Calculated properties

With r²SCAN with HSE06 band edges, we obtain for Cl on O's site in CaSe2O5 in Pbca (site 8c at 0.1 0.52 0.18) a ZPL energy for electron capture by the +1 charge state of 2.53 eV, a relaxation energy for electron capture in charge state +1 of 1.54 eV, a mean phonon energy E<sub>ph</sub> for capture of an electron by the +1 charge state of 42 meV, a lower limit on the Huang–Rhys factor for electron capture by a center of charge +1 of 37.0, a classical electron capture barrier ΔE<sub>b</sub> (initial charge +1) of 0.16 eV and an emission maximum assuming radiative electron capture by a center of charge +1 of 0.98 eV.
With r²SCAN, we obtain for MnCo in Cm a worst-axis ρ<sub>0λ</sub> of 132 ×10⁻¹⁶ Ω m².